DFT results

When zircon-type CrYO4 is calculated with LDA, the net magnetic moment per formula unit is 0.97 μB.
We ran r2SCAN+rVV10 on Zr9Hf3O4 (R32) and found that its net magnetic moment is 0.00 μB/formula unit.